Calculated properties

## Cu2Ga2TeS3 [#5]
r2SCAN meta-GGA results
slope of the VB edge energy vs. temperature at room temperature in a fixed cell: -0.01 meV/K
zero-point shift ΔE_VBM without lattice expansion: 14 meV
fixed-lattice ΔE_VBM(300 K): 8 meV